Simulation summary

## Rh53Gd25 (R3, #146)
DFT (r2SCAN) results
unit cell volume (hexagonal axes, 234 atoms): 4132 Å³
volume per atom: 17.66 Å³

## Ni2MgY2 (Cmmm, #65)
DFT (r2SCAN) results
unit-cell volume (Z = 2): 208.6 Å³

## half-Heusler NiZnSb
MACE-MPA-0 (machine-learned potential) results
conventional cell volume (12 atoms): 212.9 Å³

## Ti2CaO4 (I41/a, #88)
r2SCAN+U results
unit cell volume (Z = 4): 353.9 Å³

## ZnHgBiBF4 (C2, #5)
DFT (r2SCAN) results
unit-cell volume (Z = 4): 709.1 Å³

## Al3B5N8 (P-6m2)
r2SCAN+D3(BJ) results
volume of the conventional unit cell (16 atoms): 183.7 Å³

## SnCo2V (Fm-3m, #225)
DFT-LDA results
remark: doubtful
volume of the unit cell (16 atoms): 202.1 Å³

## ZrTi3As2 (I4mm)
DFT (r2SCAN) results
unit cell volume: 202.3 Å³
number of formula units Z: 2

## MoNb (Cmmm, #65)
PET-OMAD-S (machine-learned potential) results
cell volume (Z = 2): 65.24 Å³

## ScSi3N5 (Pna21, #33)
DFT (r2SCAN) results
conventional cell volume: 398.9 Å³
number of formula units Z: 4
volume per atom: 11.08 Å³

## ScGeSe3 (R-3, #148)
HSE06+D3 results
unit cell volume (hexagonal axes, 30 atoms): 703.8 Å³

## ordered In0.5Ga0.5As0.75P0.25 (P3m1, #156)
vdW-DF-cx results
cell volume (8 atoms): 204.9 Å³

## TiCoNa2O4 (Pc, #7)
DFT (r2SCAN) results
unit cell volume: 219.2 Å³
number of formula units Z: 2

## C6H12O8·H2O (C2/c)
r2SCAN+rVV10 results
unit cell volume (Z = 4): 903.6 Å³
volume per atom: 7.790 Å³

## CsH2I (Pmmn, #59)
DFT (r2SCAN) results
unit-cell volume (Z = 2): 253.0 Å³
volume per atom: 31.62 Å³

## AuRbI3 (C2/m, #12)
r2SCANh results
volume of the unit cell: 850.4 Å³
number of atoms in the cell: 20
volume per atom: 42.52 Å³

## Sn4NiPd (P4/mmm, #123)
DFT (r2SCAN) results
unit cell volume (Z = 1): 128.4 Å³

## GaAuTe2 (R-3m, #166)
PET-OMat-S (machine-learned potential) results
conventional cell volume (hexagonal axes): 301.1 Å³
number of formula units Z: 3

## PdNaKF4 (Fmm2, #42)
SevenNet-l3i5+D3(BJ) (machine-learned potential) results
volume of the conventional unit cell (28 atoms): 454.7 Å³

## OsTiP (P-62m, #189)
DFT (r2SCAN) results
unit cell volume: 124.5 Å³
number of atoms in the cell: 9

## chalcopyrite copper indium ditelluride
DFT (r2SCAN) results
unit cell volume (16 atoms): 485.5 Å³

## Au2RhMg4 (R-3m, #166)
DFT (r2SCAN) results
cell volume V (hexagonal axes, Z = 3): 382.8 Å³
volume per atom: 18.23 Å³

## diamond-cubic germanium (Fd-3m, #227)
DFT (r2SCAN) results
unit cell volume: 182.8 Å³
number of atoms in the cell: 8

## CoSiTe4 (C2/m)
r2SCAN+rVV10 results
unit cell volume: 719.5 Å³
number of atoms in the cell: 24